Simulation summary

Formula, Symmetry, Functional, Real part ε_1 of the complex permittivity for 633 nm light, Imaginary part of the relative permittivity at 633 nm
Sc2CoAuGa4, "Amm2, No. 38", r2SCAN meta-GGA, 2.2, 23
Mn2Ni9Zn, "P4/mmm, No. 123", r2SCAN meta-GGA, -4.8, 29
TiCrAg, P4/nmm, r2SCAN meta-GGA, -3.1, 25
Zr3Ru2Pd, "P4/mmm, No. 123", r2SCAN meta-GGA, -1.1, 19